First-principles data

Al2Te2BrI (Cm) by optPBE-vdW -> unit cell volume 438.6 Å³, number of atoms in the cell 12
Cs2RbMg3H9 (R-3m) by WC -> unit cell volume (hexagonal axes) 712.7 Å³, number of formula units Z 3
CaBeSbH (P3m1) by SevenNet-0 (machine-learned potential) -> unit cell volume (Z = 1) 69.93 Å³
Hf5Au10Zn3In2 (I4/mmm) by r²SCAN -> unit cell volume 724.4 Å³, number of formula units Z 2
K2NaLiZn2S4 (C222) by r²SCAN -> unit cell volume (20 atoms) 436.3 Å³
nickel(II) carbonate (R-3c) by r2SCAN+U -> unit cell volume (hexagonal axes) 270.3 Å³, number of formula units Z 6
Nb2VRh (P4/mmm) by GGA-PBEsol -> unit cell volume (Z = 1) 61.53 Å³
hexagonal Ag2O (P-3m1) by GGA-PBEsol -> unit cell volume (3 atoms) 41.09 Å³, volume per atom 13.70 Å³